DFT results

Q: What does r²SCAN give for PdPt<sub>3</sub>S<sub>4</sub> [#69]?
A: The mean linear thermal expansivity at 300 K is 4.155 ppm/K, the overall Grueneisen parameter (T = 300 K) is 0.819, the C<sub>p</sub> at 300 K is 174.08 J/(mol K) and the entropy at 298.15 K is 223.68 J/(mol K).

Q: What does r²SCAN give for SrH<sub>2</sub> [#225]?
A: The mean linear thermal expansivity at 300 K is 12.61 ppm/K, the overall Grueneisen parameter (T = 300 K) is 1.024, the C<sub>p</sub> at 300 K is 42.00 J/(mol K) and the entropy at 298.15 K is 47.49 J/(mol K).
In the lab, SrH2 (Pnma) shows a heat capacity of 9.61 cal/(mol K) (298.15 K). In the lab, SrH2 (orthorhombic, Pnma) shows a standard entropy of 52 J/(mol K).

Q: What does GGA-PBEsol give for zinc-blende Si<sub>0.5</sub>Ge<sub>0.5</sub> [#216] (at p = 3 GPa)?
A: The mean linear thermal expansivity at 300 K is 2.951 ppm/K, the overall Grueneisen parameter (T = 300 K) is 0.484, the C<sub>p</sub> at 300 K is 21.34 J/(mol K) and the entropy at 298.15 K is 25.23 J/(mol K).

Q: What does r²SCAN give for V2MoN3 [R32]?
A: The mean linear thermal expansivity at 300 K is 4.812 ppm/K, the overall Grueneisen parameter (T = 300 K) is 1.622, the C<sub>p</sub> at 300 K is 105.78 J/(mol K) and the entropy at 298.15 K is 74.70 J/(mol K).

Task: estimate the GGA-PBEsol result for Sc<sub>2</sub>YN<sub>3</sub> [#59].
Answer: mean linear thermal expansivity at 300 K 8.613 ppm/K, overall Grueneisen parameter (T = 300 K) 1.885, C<sub>p</sub> at 300 K 120.06 J/(mol K) and entropy at 298.15 K 107.10 J/(mol K)

Task: estimate the r²SCAN result for cubic SrSi<sub>2</sub>.
Answer: mean linear thermal expansivity at 300 K 11.13 ppm/K, overall Grueneisen parameter (T = 300 K) 1.339, C<sub>p</sub> at 300 K 68.49 J/(mol K) and entropy at 298.15 K 90.00 J/(mol K)

Task: estimate the GGA-PBEsol result for CdTe [Cmc21].
Answer: mean linear thermal expansivity at 300 K 3.918 ppm/K, overall Grueneisen parameter (T = 300 K) 0.412, C<sub>p</sub> at 300 K 48.78 J/(mol K) and entropy at 298.15 K 95.80 J/(mol K)
In experiments on CdTe (F-43m), the linear thermal expansion coefficient is 4.96 10⁻⁶/K (300 K), the Grüneisen parameter is 0.52 (high-temperature value, thermal expansion) and the standard entropy is 100 J/(mol K) (single crystal, 298 K). In experiments on CdTe (cubic, F-43m), the heat capacity is 49.2 J/(mol K) (300 K).

Task: estimate the r²SCAN result for CaWO<sub>4</sub> [#88].
Answer: mean linear thermal expansivity at 300 K 10.59 ppm/K, overall Grueneisen parameter (T = 300 K) 1.132, C<sub>p</sub> at 300 K 113.58 J/(mol K) and entropy at 298.15 K 124.74 J/(mol K)
When it is measured, the linear thermal expansion coefficient is 14.1 10⁻⁶/K (scheelite, polycrystal, 298 to 1123 K, dilatometry), the Grüneisen parameter is 1.177 (tetragonal, 293 K, Hill average of single-crystal elastic constants), the heat capacity is 116 J/(mol K) (scheelite, 292 to 323 K) and the standard entropy is 126.4 J/(mol K) (single crystal, 298 K).

Q: What does GGA-PBEsol give for L12 Pd<sub>3</sub>Sn [#221]?
A: The mean linear thermal expansivity at 300 K is 12.03 ppm/K, the overall Grueneisen parameter (T = 300 K) is 2.552, the C<sub>p</sub> at 300 K is 98.76 J/(mol K) and the entropy at 298.15 K is 151.28 J/(mol K).
Measurements on it find a linear thermal expansion coefficient of 12.8 10⁻⁶/K (293 K).

Task: estimate the PET-OMAD-S (machine-learned potential) result for Ga<sub>4</sub>P<sub>3</sub>N [#8].
Answer: mean linear thermal expansivity at 300 K 5.169 ppm/K, overall Grueneisen parameter (T = 300 K) 0.711, C<sub>p</sub> at 300 K 171.44 J/(mol K) and entropy at 298.15 K 203.92 J/(mol K)

Task: estimate the r²SCAN result for PdAl<sub>2</sub> [#225].
Answer: mean linear thermal expansivity at 300 K 9.360 ppm/K, overall Grueneisen parameter (T = 300 K) 1.536, C<sub>p</sub> at 300 K 69.99 J/(mol K) and entropy at 298.15 K 85.77 J/(mol K)

Task: estimate the PET-OMAD-S (machine-learned potential) result for AlBP<sub>2</sub> [#8].
Answer: mean linear thermal expansivity at 300 K 3.755 ppm/K, overall Grueneisen parameter (T = 300 K) 0.622, C<sub>p</sub> at 300 K 74.28 J/(mol K) and entropy at 298.15 K 66.88 J/(mol K)

Q: What does GGA-PBEsol give for MgGeP<sub>2</sub> [#122]?
A: The mean linear thermal expansivity at 300 K is 3.021 ppm/K, the overall Grueneisen parameter (T = 300 K) is 0.372, the C<sub>p</sub> at 300 K is 87.32 J/(mol K) and the entropy at 298.15 K is 105.44 J/(mol K).

Q: What does GGA-PBEsol give for β-PdCu?
A: The mean linear thermal expansivity at 300 K is 11.96 ppm/K, the overall Grueneisen parameter (T = 300 K) is 2.176, the C<sub>p</sub> at 300 K is 49.30 J/(mol K) and the entropy at 298.15 K is 68.94 J/(mol K).

Task: estimate the r²SCAN result for B1 RbH (remark: doubtful).
Answer: mean linear thermal expansivity at 300 K 35.64 ppm/K, overall Grueneisen parameter (T = 300 K) 1.091, C<sub>p</sub> at 300 K 40.22 J/(mol K) and entropy at 298.15 K 62.84 J/(mol K)

Q: What does GGA-PBEsol give for YAg [#221]?
A: The mean linear thermal expansivity at 300 K is 12.89 ppm/K, the overall Grueneisen parameter (T = 300 K) is 1.641, the C<sub>p</sub> at 300 K is 50.84 J/(mol K) and the entropy at 298.15 K is 94.10 J/(mol K).